| crystal | symmetry | case | method | E(1+/1-) - E_VBM [eV] | E_CBM - E(1+/1-) [eV] |
|---|---|---|---|---|---|
| HgP2 | Pna21 | Se on P's site, site 4a at 0.01 0.73 0.15 | r2SCAN with HSE06 band edges | 1.41 | 0.51 |